Calculated properties

| formula | symmetry | system | method | acoustic phonons' share of the holes' resistance, to the nearest 5% [%] | holes' density-of-states mass on HSE06's bands [mₑ] |
|---|---|---|---|---|---|
| MgAl2Si4C6 | P-3m1 | carriers: holes | PBEsol, with HSE06's band energies | 20 | 5.21 |